Computed values

hybrid DFT (HSE06) predicts that Hf2PtH2 (I4/mmm) has a unit cell volume of 126.2 Å³ and a number of formula units Z of 2.

PET-OMAD-S (machine-learned potential) gives W2Ti2C3Si (P-3m1, No. 164) a unit cell volume (16 atoms) of 180.4 Å³.

MACE-MPA-0 (machine-learned potential) predicts that WMo4 (C2/m) has a volume of the unit cell of 157.4 Å³ and a number of formula units Z of 2.

DFT (r2SCAN) gives TiNbGe2Si2 (C2) a unit cell volume (Z = 2) of 181.5 Å³ and a volume per atom of 15.13 Å³.

PET-OMat-S (machine-learned potential) gives Ba2Cu2CoO2SeS (Cmmm, No. 65) (remark: doubtful: it relaxed to a cell whose proportions differ from the given one's by over 8%) a unit cell volume of 660.0 Å³, a number of atoms in the cell of 36 and a volume per atom of 18.33 Å³.

r2SCAN+D4 gives SbAsBi6 (R3m, No. 160) a cell volume (hexagonal axes) of 816.2 Å³ and a number of formula units Z of 3.

DFT (r2SCAN) gives BeCd4S5 (I-4) a unit cell volume of 454.1 Å³ and a number of atoms in the cell of 20.

BEEF-vdW gives ScHf2VC4 (P2/m, No. 10) a unit cell volume (8 atoms) of 92.78 Å³ and a volume per atom of 11.60 Å³.

DFT-PBEsol predicts that L12 Fe3Pt (Pm-3m) has a conventional cell volume (Z = 1) of 49.54 Å³.

DFT (r2SCAN) predicts that CsPaPuO6 (Imma) has a conventional cell volume of 702.4 Å³ and a number of formula units Z of 4.

r2SCAN+SOC gives ZnTe (F-43m, No. 216) a unit cell volume (Z = 4) of 228.7 Å³.

PBE+D3(BJ) predicts that Sc2I3Br3 (R3, No. 146) has a unit-cell volume (hexagonal axes) of 808.4 Å³ and a number of formula units Z of 3.

r2SCAN+rVV10 predicts that TaSn3S5Te2Se (Pm, No. 6) has a conventional cell volume (12 atoms) of 311.1 Å³.

MACE-MPA-0 (machine-learned potential) gives Hf4ZrFe5 (P4/mmm) a unit cell volume of 155.1 Å³ and a number of formula units Z of 1.

DFT (r2SCAN) gives LaCu5Ga3 (Cmcm) a unit cell volume of 582.5 Å³ and a number of formula units Z of 4.

PET-OMat-S (machine-learned potential) gives AgGaSe2 (R-3m) a unit-cell volume (hexagonal axes) of 299.8 Å³ and a number of atoms in the cell of 12.

DFT-PBEsol predicts that D0c Pt3Al has a volume of the conventional unit cell of 232.9 Å³ and a number of atoms in the cell of 16.

r2SCAN+rVV10 predicts that Ta2PdSe6 (C2/m, No. 12) has a unit-cell volume of 401.6 Å³ and a number of formula units Z of 2.

DFT (r2SCAN) predicts that AlAsO4 (Cmmm) has a volume of the unit cell (12 atoms) of 107.4 Å³ and a volume per atom of 8.950 Å³.

r2SCAN+rVV10 gives RaRhCuH6 (P63/m, No. 176) a volume of the conventional unit cell (54 atoms) of 606.4 Å³ and a volume per atom of 11.23 Å³.

DFT (r2SCAN) gives ordered PbS0.2Se0.4Te0.4 (R-3m, No. 166) a conventional cell volume (hexagonal axes, 30 atoms) of 927.3 Å³ and a volume per atom of 30.91 Å³.

DFT-PBEsol predicts that Cd2BeS3 (P3m1) has a unit cell volume (6 atoms) of 126.4 Å³.

hybrid DFT (HSE06) gives Ca2IrRhAg (Cm, No. 8) a volume of the unit cell (Z = 2) of 214.1 Å³.

DFT (r2SCAN) gives Ni8IrAl8Si2 (R3m) a cell volume (hexagonal axes, Z = 3) of 698.2 Å³ and a volume per atom of 12.25 Å³.